When K substituting for Sr in SrCa2ZnN (space group Pmmm) (1 in 6) is calculated with DFT-PBEsol, the average DOS within approximately ±0.4 eV of the Fermi level is 0.689 states/eV per atom. We ran DFT-r2SCAN on orthorhombic SrSi6N8 (space group Imm2, no. 44) (T = 300 K) and found that its cutoff frequency for 50% of the phonon heat transport in 100 nm grains is 257 cm^-1 and its cutoff frequency for 90% of the phonon heat transport in 100 nm grains is 454 cm^-1. We ran DFT-r2SCAN on a dilute As impurity in orthorhombic Pt2LuSi (space group Pnma, no. 62) (remark: it replaces Si) and found that its enthalpy of solution at saturation is 0.81 eV and its change in volume on solute incorporation is 4.0 Å³ per solute atom. We ran DFT-r2SCAN on Li4Ca3Sn2N6 (space group C2/m) and found that its formation energy per atom is -0.6 eV per atom. We ran DFT-r2SCAN on hexagonal PdK2O3 (space group P63/mcm, no. 193) and found that its average QTAIM atomic volume of K is 16.9 Å^3, its average QTAIM atomic volume of Pd is 12.3 Å^3 and its average QTAIM atomic volume of O is 13.8 Å^3. We ran DFT-HSE06 on a nearest-neighbor V_Ga–N_O pair in beta-gallium sesquioxide (remark: N_O–v_Ga can rearrange into a lower defect; v_Ga(+1) can rearrange into a lower defect; the host may rearrange around v_Ga(+1); v_Ga can rearrange into a lower defect) and found that its complex binding energy for N_O^{3+} + V_Ga^{+} → (N_O-V_Ga)^{4+} (energy cost of separating the pair) is 6.85 eV and its complex binding energy for N_O^{2+} + V_Ga^{+} → (N_O-V_Ga)^{3+} (energy cost of separating the pair) is 5.99 eV. When trigonal Fe2HgBr6Cl2 (space group P-3, no. 147) is calculated with r²SCAN+U+rVV10 shifted to the HSE06 gap, the calculated energy difference ΔE (absorption onset minus band gap) is 0.22 eV, the optical absorption edge at 10 μm⁻¹ (direct transitions only) is 2.99 eV, the absorption coefficient at 589 nm from direct transitions is 0.00 per μm and the limiting efficiency of a 0.5-micrometre-thick solar cell based on the direct absorption spectrum is 8.3 %. When cubic Tl2MgYb (space group Fm-3m, no. 225) is calculated with DFT-r2SCAN, the density of states at the Fermi level with spin-orbit coupling is 0.40 per eV per atom.